{"compound": "Sr2ZrRuO6", "space_group": "I4/m", "method": "PBEsol", "unit cell volume (20 atoms) [Å³]": 255.8}